{"formula": "SrAg", "sg": "Cmcm", "xc": "r²SCAN, harmonic, at constant volume", "harmonic heat capacity at 298 K by r2SCAN [J/(mol K)]": 49.2}
{"formula": "CaIr2Si2", "sg": "P4/nmm", "xc": "r²SCAN, harmonic, at constant volume", "harmonic heat capacity at 298 K by r2SCAN [J/(mol K)]": 112.0}
{"formula": "AgSn2Sb3", "sg": "Cc", "xc": "r²SCAN+rVV10, harmonic, at constant volume", "harmonic heat capacity at 298 K by r2SCAN [J/(mol K)]": 145.2}
{"formula": "C21N", "sg": "P-1", "xc": "r²SCAN+rVV10, harmonic, at constant volume", "harmonic heat capacity at 298 K by r2SCAN [J/(mol K)]": 189}
{"formula": "MgCN2", "sg": "R-3m", "xc": "r²SCAN+rVV10, harmonic, at constant volume", "harmonic heat capacity at 298 K by r2SCAN [J/(mol K)]": 63.6}
{"formula": "B3C17", "sg": "R-3", "xc": "r²SCAN, harmonic, at constant volume", "harmonic heat capacity at 298 K by r2SCAN [J/(mol K)]": 148}
{"formula": "Ag2ZnI4", "sg": "Fd-3m", "case": "element: Ag", "xc": "r²SCAN+rVV10, harmonic, at constant volume", "harmonic heat capacity at 298 K by r2SCAN [J/(mol K)]": 172.2}
{"formula": "ZnInSbSe", "sg": "R3m", "xc": "r²SCAN+rVV10, harmonic, at constant volume", "harmonic heat capacity at 298 K by r2SCAN [J/(mol K)]": 96.0}
{"formula": "FeCo2Pd2Pt", "sg": "Amm2", "xc": "r²SCAN, harmonic, at constant volume", "harmonic heat capacity at 298 K by r2SCAN [J/(mol K)]": 141.6}
{"formula": "CdV2O6", "sg": "Pnma", "xc": "r²SCAN, harmonic, at constant volume", "harmonic heat capacity at 298 K by r2SCAN [J/(mol K)]": 165.6}
{"formula": "EuIr4In2Ge4", "sg": "I-42m", "xc": "r²SCAN, harmonic, at constant volume", "harmonic heat capacity at 298 K by r2SCAN [J/(mol K)]": 261}
{"formula": "Sc2Ir3Al9", "sg": "C2/c", "xc": "r²SCAN, harmonic, at constant volume", "harmonic heat capacity at 298 K by r2SCAN [J/(mol K)]": 307}